Computed values

GGA-PBEsol run on tetragonal Li₂LaAlO₄ (No. 121), +1.6% biaxial strain in the (110) plane finished: lowest zone-center optical phonon frequency (negative if imaginary) = 164.8 cm⁻¹, mean high-frequency relative permittivity = 3.836, long-wavelength refractive index n∞ averaged over polarisation directions = 1.959
SevenNet-0 (machine-learned potential) run on hexagonal MnPd₅ (No. 189) (remark: not the ground state) finished: lowest zone-center optical phonon frequency (negative if imaginary) = 70.26 cm⁻¹
GGA-PBEsol run on trigonal In₄NAs₂Bi (No. 156) finished: lowest zone-center optical phonon frequency (negative if imaginary) = 17.99 cm⁻¹
HISS+SOC run on trigonal Ca₂NH (calcium nitride hydride) (No. 164) finished: lowest zone-center optical phonon frequency (negative if imaginary) = 80.68 cm⁻¹
GGA-PBEsol run on trigonal Rh₂In₃ (No. 164), -1.6% uniaxial strain along [0001] finished: lowest zone-center optical phonon frequency (negative if imaginary) = 103.7 cm⁻¹
r2SCAN meta-GGA run on monoclinic As₂TlO₄F (No. 12) (remark: doubtful: it relaxed to a cell whose proportions differ from the given one's by over 8%) finished: lowest zone-center optical phonon frequency (negative if imaginary) = -93.05 cm⁻¹, mean high-frequency relative permittivity = 6.677, long-wavelength refractive index n∞ averaged over polarisation directions = 2.584
HSE06 hybrid DFT run on cubic TaNiSi (No. 216), at 10 GPa finished: lowest zone-center optical phonon frequency (negative if imaginary) = 259.1 cm⁻¹
GGA-PBEsol run on monoclinic Ta₃NbAs₄Se₄ (No. 6) finished: lowest zone-center optical phonon frequency (negative if imaginary) = 72.05 cm⁻¹
r2SCAN meta-GGA run on tetragonal K₂Ca₂BiAs (No. 99), -0.75% biaxial strain in the (001) plane finished: lowest zone-center optical phonon frequency (negative if imaginary) = 46.23 cm⁻¹, mean high-frequency relative permittivity = 5.705, long-wavelength refractive index n∞ averaged over polarisation directions = 2.388
GGA-PBEsol run on tetragonal LaAu₂Si₂ (No. 139) finished: lowest zone-center optical phonon frequency (negative if imaginary) = 64.76 cm⁻¹
HSE06 hybrid DFT run on trigonal NaFeO₆Br (No. 149) (remark: doubtful: two programs disagree under PBEsol) finished: lowest zone-center optical phonon frequency (negative if imaginary) = 142.8 cm⁻¹
SevenNet-l3i5 (machine-learned potential) run on rhombohedral Sr₂RhZn (No. 160) finished: lowest zone-center optical phonon frequency (negative if imaginary) = 76.77 cm⁻¹